{"compound": "LiCaGaN2", "space_group": "No. 14", "observed": "LiCaGaN2 (monoclinic): density 4.042 g/cm³ (173 K, calculated from X-ray cell)", "method": "r2SCAN", "E_hull [meV/atom]": 0.0, "atomization energy per atom [eV per atom]": 4.08, "ρ_calc [g/cm3]": 4.10}
{"compound": "PaOAt3", "space_group": "No. 12", "method": "r2SCAN+rVV10", "E_hull [meV/atom]": 0.0, "ρ_calc [g/cm3]": 7.96, "heat of formation with spin-orbit effects included [eV per atom]": -1.661}
{"compound": "Sr2TeF2", "space_group": "I4/mmm", "method": "r2SCAN", "E_hull [meV/atom]": 16, "atomization energy per atom [eV per atom]": 4.87, "ρ_calc [g/cm3]": 4.96, "heat of formation with spin-orbit effects included [eV per atom]": -3.341}
{"compound": "SrMg2CoH8", "space_group": "P-3m1", "method": "r2SCAN", "E_hull [meV/atom]": 4, "atomization energy per atom [eV per atom]": 2.77, "ρ_calc [g/cm3]": 2.98}
{"compound": "SrCu2F11", "space_group": "I4/mcm", "method": "r2SCAN", "E_hull [meV/atom]": 115, "atomization energy per atom [eV per atom]": 3.13, "ρ_calc [g/cm3]": 3.35}
{"compound": "Ca3YbN2I2", "space_group": "No. 156", "method": "r2SCAN", "E_hull [meV/atom]": 46, "atomization energy per atom [eV per atom]": 3.93, "ρ_calc [g/cm3]": 5.31, "heat of formation with spin-orbit effects included [eV per atom]": -1.376}
{"compound": "TlPb2NpCl8", "space_group": "No. 47", "method": "r2SCAN+rVV10", "E_hull [meV/atom]": 57, "atomization energy per atom [eV per atom]": 3.73, "ρ_calc [g/cm3]": 5.54, "heat of formation with spin-orbit effects included [eV per atom]": -1.637}
{"compound": "KIn2TiBr6", "space_group": "No. 2", "method": "r2SCAN+U+rVV10", "E_hull [meV/atom]": 38, "ρ_calc [g/cm3]": 3.98}
{"compound": "K4V(CN)6", "space_group": "P21/c", "method": "r2SCAN", "E_hull [meV/atom]": 122, "atomization energy per atom [eV per atom]": 5.24, "ρ_calc [g/cm3]": 1.84}
{"compound": "SrCaPdO3", "space_group": "No. 44", "method": "r2SCAN", "E_hull [meV/atom]": 38, "atomization energy per atom [eV per atom]": 5.05, "ρ_calc [g/cm3]": 5.54}
{"compound": "RbNaCoBr4", "space_group": "No. 11", "method": "r2SCAN+U+rVV10", "E_hull [meV/atom]": 26, "ρ_calc [g/cm3]": 3.72}
{"compound": "BaNpTcO6", "space_group": "P312", "method": "r2SCAN+U", "E_hull [meV/atom]": 104, "ρ_calc [g/cm3]": 6.37}
{"compound": "CoPaO4", "space_group": "No. 125", "method": "r2SCAN+U", "E_hull [meV/atom]": 87, "ρ_calc [g/cm3]": 8.32, "heat of formation with spin-orbit effects included [eV per atom]": -2.745}
{"compound": "BaPdV2O8", "space_group": "No. 147", "method": "r2SCAN", "E_hull [meV/atom]": 23, "atomization energy per atom [eV per atom]": 5.41, "ρ_calc [g/cm3]": 4.62}
{"compound": "NaMn2O4", "space_group": "No. 62", "method": "r2SCAN+U", "E_hull [meV/atom]": 0.0, "ρ_calc [g/cm3]": 4.61}
{"compound": "Rb4SnO3", "space_group": "No. 9", "method": "r2SCAN+rVV10", "E_hull [meV/atom]": 9, "atomization energy per atom [eV per atom]": 3.38, "ρ_calc [g/cm3]": 4.24, "heat of formation with spin-orbit effects included [eV per atom]": -1.465}
{"compound": "MnH2Cl6", "space_group": "No. 15", "method": "r2SCAN+U+rVV10", "E_hull [meV/atom]": 52, "ρ_calc [g/cm3]": 2.33}
{"compound": "Sr2CaNpO6", "space_group": "No. 14", "method": "r2SCAN+U", "E_hull [meV/atom]": 0.0, "ρ_calc [g/cm3]": 6.04}
{"compound": "Sr2CaRhO6", "space_group": "No. 225", "method": "r2SCAN", "E_hull [meV/atom]": 48, "atomization energy per atom [eV per atom]": 5.01, "ρ_calc [g/cm3]": 4.99}
{"compound": "Ba3CrNp2O9", "space_group": "No. 8", "method": "r2SCAN+U", "E_hull [meV/atom]": 28, "ρ_calc [g/cm3]": 7.82}
{"compound": "SrLa2F8", "space_group": "No. 8", "method": "r2SCAN", "E_hull [meV/atom]": 72, "atomization energy per atom [eV per atom]": 5.88, "ρ_calc [g/cm3]": 5.06}
{"compound": "Ag2HgI3Br", "space_group": "No. 8", "method": "r2SCAN+rVV10", "E_hull [meV/atom]": 23, "atomization energy per atom [eV per atom]": 2.17, "ρ_calc [g/cm3]": 5.93, "heat of formation with spin-orbit effects included [eV per atom]": -0.313}
{"compound": "Na3AlV2O8", "space_group": "No. 164", "method": "r2SCAN", "E_hull [meV/atom]": 15, "atomization energy per atom [eV per atom]": 5.37, "ρ_calc [g/cm3]": 3.21}
{"compound": "C2H8Li2N10O3", "space_group": "No. 2", "method": "r2SCAN+rVV10", "E_hull [meV/atom]": 210, "atomization energy per atom [eV per atom]": 4.21, "ρ_calc [g/cm3]": 1.73}